## Na$_{2}$MgSiO$_{4}$ (space group Pna2$_{1}$)
HSE06 results
calculated bandgap energy: 5.65 eV

## CaSn$_{0.75}$V$_{0.25}$O$_{3}$ (space group Pnma), random substitutional alloy
HSE06 results
calculated bandgap energy: 2.85 eV